Calculated properties

* Ba3PbBr8 (Pm-3m): r2SCAN+rVV10 volume of the conventional unit cell (12 atoms) 434.6 Å³
* CoTeI (Pmmn, no. 59): r2SCAN+rVV10 volume of the conventional unit cell 157.7 Å³, number of formula units Z 2
* NdRh2Ge2 (I4/mmm, no. 139): r²SCAN volume of the conventional unit cell (Z = 2) 180.7 Å³, volume per atom 18.07 Å³
* D03 Mn3Ga: r²SCAN (remark: doubtful) volume of the conventional unit cell 233.5 Å³, number of formula units Z 4
* WPtS2Se2 (C2/m, no. 12): vdW-DF3-opt2 volume of the conventional unit cell (12 atoms) 243.7 Å³, volume per atom 20.31 Å³
* Cu2ZnGeSe4 (Fmm2): BEEF-vdW volume of the conventional unit cell (32 atoms) 743.0 Å³, volume per atom 23.22 Å³
* ZrTi3O8 (P1, no. 1): GGA-PBE (remark: doubtful: the cells may differ in a second way, such as a distortion that only some of them made, so their differences needn't come from the stated change) volume of the conventional unit cell 149.2 Å³, number of formula units Z 1, volume per atom 12.44 Å³
* CdCoCl4 (C2/m, no. 12): rev-vdW-DF2 volume of the conventional unit cell 269.7 Å³, number of atoms in the cell 12
* InMoO4(O2) (C2/c, no. 15): r2SCAN+rVV10 volume of the conventional unit cell 533.1 Å³, number of atoms in the cell 32, volume per atom 16.66 Å³
* Cd2HgS2Se (P3m1, no. 156): r²SCAN volume of the conventional unit cell 160.8 Å³, number of formula units Z 1, volume per atom 26.81 Å³
* Ru6Al4SiGe (C2/m, no. 12): SevenNet-0 (machine-learned potential) volume of the conventional unit cell (24 atoms) 321.2 Å³
* InB2AlN4 (P3m1): PET-OMAD-S (machine-learned potential) volume of the conventional unit cell 147.7 Å³, number of atoms in the cell 16, volume per atom 9.231 Å³